Calculated properties

r²SCAN gives MgAl2B28 [Cm] a C44 of 141 GPa, a C55 of 198 GPa, a C66 of 137 GPa, a C15 of -53.8 GPa, a C25 of -3.9 GPa and a C35 of 10.0 GPa.
r²SCAN predicts that La3MgZn [Cmcm, orthorhombic] has a C44 of 31.6 GPa, a C55 of 15.9 GPa and a C66 of 30.9 GPa.
r²SCAN predicts that Sc5S2 [C2/c] has a C46 of -11.1 GPa.
r2SCAN+rVV10 gives Ba3P2O [Pbam, orthorhombic] a C44 of 31.3 GPa, a C55 of 33.8 GPa and a C66 of 18.6 GPa.
r2SCAN+rVV10 predicts that C16H10O10Zn2 [P-1, triclinic] has a C44 of 15.7 GPa, a C55 of 26.2 GPa, a C66 of 14.2 GPa, a C14 of -4.3 GPa, a C15 of 11.8 GPa and a C16 of -7.5 GPa.
r2SCAN+rVV10 gives InGe2Te3 [Immm, orthorhombic] a C11 of 83.9 GPa, a C12 of 15.7 GPa, a C13 of 39.3 GPa, a C22 of 138 GPa, a C23 of 21.4 GPa and a C33 of 75.1 GPa.
r²SCAN gives YBi2SbO8 [Cmmm, orthorhombic] a C44 of 70.0 GPa, a C55 of 58.2 GPa and a C66 of 25.2 GPa.
r²SCAN predicts that In(NO3)3 [Cc, monoclinic] has a C11 of 19.1 GPa, a C12 of 2.1 GPa, a C13 of 11.0 GPa, a C22 of 24.5 GPa, a C23 of 9.5 GPa and a C33 of 28.6 GPa.